r2SCAN+rVV10 predicts that TiGeSe<sub>6</sub> [C2/m] has an average Bader volume of Ti of 9.4 Å³, an average Bader volume of Ge of 16.9 Å³ and an average Bader volume of Se of 26.9 Å³.
r2SCAN+rVV10 gives Rb6O2BrCl [Cmmm] an average Bader volume of Rb of 29.4 Å³, an average Bader volume of O of 21.1 Å³, an average Bader volume of Br of 47.5 Å³ and an average Bader volume of Cl of 42.7 Å³.
r2SCAN+U+rVV10 gives CdMnIn2Cl6 [R-3] an average Bader volume of Cd of 15.3 Å³, an average Bader volume of Mn of 11.0 Å³, an average Bader volume of In of 30.1 Å³ and an average Bader volume of Cl of 28.4 Å³.
DFT (r2SCAN) gives SrNi<sub>2</sub>Ir [R-3m] an average Bader volume of Sr of 19.8 Å³, an average Bader volume of Ni of 15.5 Å³ and an average Bader volume of Ir of 26.6 Å³.
DFT (r2SCAN) predicts that MgAg<sub>2</sub>In [P4/mmm] has an average Bader volume of Mg of 6.2 Å³, an average Bader volume of Ag of 24.2 Å³ and an average Bader volume of In of 21.4 Å³.
DFT (r2SCAN) predicts that Ba<sub>2</sub>CuO<sub>3</sub> [Immm] has an average Bader volume of Ba of 23.5 Å³, an average Bader volume of Cu of 12.8 Å³ and an average Bader volume of O of 14.1 Å³.
DFT (r2SCAN) gives K<sub>4</sub>(O<sub>2</sub>)F<sub>6</sub> [P-1] an average Bader volume of K of 19.6 Å³, an average Bader volume of O of 10.9 Å³ and an average Bader volume of F of 18.0 Å³.
r2SCAN+U gives MnAm(SeO<sub>3</sub>)<sub>2</sub>Cl [P-1] an average Bader volume of Mn of 11.0 Å³, an average Bader volume of Am of 17.4 Å³, an average Bader volume of Se of 17.1 Å³, an average Bader volume of Cl of 29.6 Å³ and an average Bader volume of O of 14.3 Å³.
DFT (r2SCAN) predicts that ZrTiCoPd [P4mm] has an average Bader volume of Zr of 15.3 Å³, an average Bader volume of Ti of 9.8 Å³, an average Bader volume of Co of 17.3 Å³ and an average Bader volume of Pd of 20.9 Å³.
DFT (r2SCAN) gives Cs2PtH4F10 [P21/c] an average Bader volume of Cs of 34.7 Å³, an average Bader volume of Pt of 12.2 Å³, an average Bader volume of H of 1.0 Å³ and an average Bader volume of F of 16.5 Å³.
DFT (r2SCAN) gives K<sub>2</sub>UOs<sub>3</sub>O<sub>12</sub> [C2] an average Bader volume of K of 23.5 Å³, an average Bader volume of U of 14.4 Å³, an average Bader volume of Os of 10.4 Å³ and an average Bader volume of O of 14.9 Å³.
DFT (r2SCAN) gives SrAuScSe<sub>3</sub> [P2<sub>1</sub>/m] an average Bader volume of Sr of 19.0 Å³, an average Bader volume of Au of 22.0 Å³, an average Bader volume of Sc of 10.8 Å³ and an average Bader volume of Se of 31.1 Å³.
DFT (r2SCAN) gives YPdCuZn [R3m] an average Bader volume of Y of 15.8 Å³, an average Bader volume of Pd of 23.1 Å³, an average Bader volume of Cu of 17.7 Å³ and an average Bader volume of Zn of 15.6 Å³.
DFT (r2SCAN) predicts that La<sub>2</sub>NiSn<sub>6</sub> [Amm2] has an average Bader volume of La of 24.0 Å³, an average Bader volume of Ni of 16.7 Å³ and an average Bader volume of Sn of 29.2 Å³.
DFT (r2SCAN) gives NiRh<sub>2</sub> [P4/nmm] an average Bader volume of Ni of 10.8 Å³ and an average Bader volume of Rh of 13.8 Å³.
r2SCAN+rVV10 gives MgMnTe<sub>4</sub> [P2<sub>1</sub>/c] an average Bader volume of Mg of 6.7 Å³, an average Bader volume of Mn of 14.1 Å³ and an average Bader volume of Te of 37.3 Å³.
DFT (r2SCAN) predicts that CuSb2 [Pnnm] has an average Bader volume of Cu of 14.8 Å³ and an average Bader volume of Sb of 27.3 Å³.
r2SCAN+rVV10 gives NiSc<sub>6</sub>Br<sub>10</sub> [P-1] an average Bader volume of Ni of 27.8 Å³, an average Bader volume of Sc of 11.5 Å³ and an average Bader volume of Br of 34.5 Å³.
DFT (r2SCAN) predicts that Zr<sub>5</sub>ZnAs<sub>3</sub> [P6<sub>3</sub>/mcm] has an average Bader volume of Zr of 15.4 Å³, an average Bader volume of Zn of 17.6 Å³ and an average Bader volume of As of 23.8 Å³.
DFT (r2SCAN) predicts that Ba<sub>8</sub>PtAg<sub>2</sub>In [P2/m] has an average Bader volume of Ba of 46.4 Å³, an average Bader volume of Pt of 49.9 Å³, an average Bader volume of Ag of 59.5 Å³ and an average Bader volume of In of 81.2 Å³.
DFT (r2SCAN) gives Y<sub>3</sub>Cu<sub>4</sub>Al<sub>2</sub> [C2/m] an average Bader volume of Y of 16.1 Å³, an average Bader volume of Cu of 22.9 Å³ and an average Bader volume of Al of 15.7 Å³.
r2SCAN+rVV10 predicts that michenerite (BiPdTe) has an average Bader volume of Bi of 26.0 Å³, an average Bader volume of Pd of 19.8 Å³ and an average Bader volume of Te of 29.0 Å³.
DFT (r2SCAN) predicts that BaZrWO<sub>6</sub> [P-31c] has an average Bader volume of Ba of 26.0 Å³, an average Bader volume of Zr of 10.2 Å³, an average Bader volume of W of 8.7 Å³ and an average Bader volume of O of 16.4 Å³.
r2SCAN+rVV10 gives LaAmBr<sub>4</sub> [C2/c] an average Bader volume of La of 22.8 Å³, an average Bader volume of Am of 23.7 Å³ and an average Bader volume of Br of 34.3 Å³.